{"formula": "LiCrTiO4", "sg": "P4322", "xc": "r2SCAN", "unit cell volume [Å³]": 285.3, "number of formula units Z": 4, "volume per atom [Å³]": 10.19}